SevenNet-l3i5 (machine-learned potential) gives rhombohedral Ga3Al2N2As3 (R3m, #160) a unit cell volume (hexagonal axes) of 552.2 Å³ and a number of atoms in the cell of 30.
optB86b-vdW predicts that Ru2RhCo (P2/m) has a unit cell volume (Z = 1) of 51.33 Å³.